Computed values

Ag$_3$AsSe$_4$ [P$\bar{4}$3m, No. 215] was studied in r²SCAN+rVV10, where its colour CIELAB (L*) equals 59, its colour CIELAB (a*) equals -3, its colour CIELAB (b*) equals -1 and its colour CIELAB (C*) equals 3.
Within r²SCAN, Y$_5$IrZn$_4$ [P4/mmm, No. 123] is found to have a colour CIELAB (L*) of 74, a colour CIELAB (a*) of 1, a colour CIELAB (b*) of 1 and a colour CIELAB (C*) of 2.
Within r²SCAN, Ta$_5$FeRu$_4$ [P4/mmm, No. 123] is found to have a colour CIELAB (L*) of 77, a colour CIELAB (a*) of 0.00, a colour CIELAB (b*) of -2 and a colour CIELAB (C*) of 2.
Within r²SCAN, Ti4InC2As [P-6m2] is found to have a colour CIELAB (L*) of 75, a colour CIELAB (a*) of 1, a colour CIELAB (b*) of 4 and a colour CIELAB (C*) of 4.
Within r²SCAN, Ca5Au2Ga [I4/mcm] is found to have a colour CIELAB (L*) of 84, a colour CIELAB (a*) of -1, a colour CIELAB (b*) of -2 and a colour CIELAB (C*) of 2.
Within r²SCAN, TaFe$_4$Al [F$\bar{4}$3m, No. 216] is found to have a colour CIELAB (L*) of 80, a colour CIELAB (a*) of -3, a colour CIELAB (b*) of 2 and a colour CIELAB (C*) of 3.
Au3In4 [C2/m] was studied in r²SCAN, where its colour CIELAB (L*) equals 89, its colour CIELAB (a*) equals -2, its colour CIELAB (b*) equals -3 and its colour CIELAB (C*) equals 4.
Y$_2$ScRh$_3$ [P4/mmm, No. 123] was studied in r²SCAN, where its colour CIELAB (L*) equals 73, its colour CIELAB (a*) equals 4, its colour CIELAB (b*) equals 17 and its colour CIELAB (C*) equals 18.